Compound & Space group & Functional & Result \\
\hline
InTlCaBr$_4$ & Cm, monoclinic & HSE & unit cell volume (Z = 2) 522.9 Å³ \\
Ru$_7$Ta & Fm$\bar{3}$m, cubic & MS-B86bl & unit cell volume 447.4 Å³; number of formula units Z 4 \\
Li2CoTcO4 & Cm & r2SCAN+U & unit cell volume (Z = 4) 297.6 Å³ \\
GaPdMgLi & F$\bar{4}$3m, cubic & r2SCAN+rVV10 & unit cell volume 237.9 Å³; number of formula units Z 4 \\